First-principles data

rhombohedral CrMnO12P3Ti [R3c, rhombohedral]
functional: r2SCAN+U
rms displacement along one axis at 298 K (Mn): 0.096 Å
rms displacement along one axis at 298 K (Cr): 0.062 Å
rms displacement along one axis at 298 K (Ti): 0.064 Å
rms displacement along one axis at 298 K (P): 0.063 Å
rms displacement along one axis at 298 K (O): 0.095 Å

Ba2RhOF6 [Cc]
functional: DFT (r2SCAN)
rms displacement along one axis at 298 K (Ba): 0.095 Å
rms displacement along one axis at 298 K (Rh): 0.081 Å
rms displacement along one axis at 298 K (O): 0.104 Å
rms displacement along one axis at 298 K (F): 0.119 Å

monoclinic Ba3LaS4 [P2/c, monoclinic]
functional: r2SCAN+rVV10
rms displacement along one axis at 298 K (Ba): 0.096 Å
rms displacement along one axis at 298 K (La): 0.090 Å
rms displacement along one axis at 298 K (S): 0.099 Å

orthorhombic Ga2InN3 [Cmc2_1, orthorhombic]
functional: DFT (r2SCAN)
rms displacement along one axis at 298 K (In): 0.066 Å
rms displacement along one axis at 298 K (Ga): 0.061 Å
rms displacement along one axis at 298 K (N): 0.066 Å

orthorhombic hafnium nitride bromide [Pmmn, orthorhombic]
functional: r2SCAN+rVV10
rms displacement along one axis at 298 K (Hf): 0.081 Å
rms displacement along one axis at 298 K (N): 0.087 Å
rms displacement along one axis at 298 K (Br): 0.133 Å

trigonal FeO6Pd2 [P-31m, trigonal]
functional: r2SCAN+rVV10
rms displacement along one axis at 298 K (Fe): 0.086 Å
rms displacement along one axis at 298 K (Pd): 0.075 Å
rms displacement along one axis at 298 K (O): 0.090 Å

CaLaO(BO3) [Pnma]
functional: DFT (r2SCAN)
rms displacement along one axis at 298 K (Ca): 0.091 Å
rms displacement along one axis at 298 K (La): 0.075 Å
rms displacement along one axis at 298 K (B): 0.083 Å
rms displacement along one axis at 298 K (O): 0.098 Å

NaCl-type gadolinium monophosphide
functional: DFT (r2SCAN)
rms displacement along one axis at 298 K (Gd): 0.075 Å
rms displacement along one axis at 298 K (P): 0.078 Å